With r²SCAN, we obtain for LiAlSe2 (Pna21) a hole effective mass along the a axis of 0.72 m_e, a hole effective mass along the b axis of 2.2 m_e and a m_h* along c of 2.5 m_e.
Calculations on C₃₆H₃₆N₂O₃Zn (#5) with r²SCAN+rVV10 yield a hole eff. mass (2° from [101̄]) of 8.4 m_e, a hole eff. mass (17° from [101]) of 19 m_e and a hole effective mass along the b axis of 39 m_e.
Calculations on PbBrCl (#166) with r²SCAN+rVV10 yield a m_h (∥ ab) of 1.9 m_e and a m_h* along c of 11 m_e.
With r²SCAN+rVV10, we obtain for qtz-C₈H₄F₆N₄Zn a m_h (∥ ab) of 12 m_e.